DFT results

- SnMoF6 (space group C2/m): r²SCAN+U conventional cell volume (16 atoms) 299.0 Å³
- ZrAuSb (space group Pnma): HSE unit-cell volume (12 atoms) 254.8 Å³, volume per atom 21.23 Å³
- alpha-YAl3: GGA-PBEsol cell volume V 153.5 Å³, number of formula units Z 2
- BeAl2SiN4 (space group I-42m): MS2 unit cell volume (16 atoms) 151.2 Å³
- CaPd2Si2 (space group I4/mmm): GGA-PBEsol unit cell volume 170.7 Å³, number of atoms in the cell 10
- BaSrTi2O6 (space group P4/mmm): B3LYP cell volume V 125.5 Å³, number of atoms in the cell 10
- Co8Fe4SnSi3 (space group Pm-3m): GGA-PBEsol volume of the unit cell (16 atoms) 179.0 Å³
- Pt2Zn3 (space group C2/m): r²SCAN cell volume V (Z = 2) 142.9 Å³, volume per atom 14.29 Å³
- Si2OF6 (space group R-3): r²SCAN unit-cell volume (hexagonal axes, Z = 3) 376.9 Å³
- Ca2Mg2SeS3 (space group Amm2): SevenNet-0+D3(BJ) (machine-learned potential) conventional cell volume (16 atoms) 356.1 Å³, volume per atom 22.26 Å³
- CdSnSSe (space group R3m): GGA-PBEsol volume of the conventional unit cell (hexagonal axes, Z = 3) 277.2 Å³, volume per atom 23.10 Å³
- MgPb2SnTe4 (space group P2/m): HSE cell volume V 254.8 Å³, number of atoms in the cell 8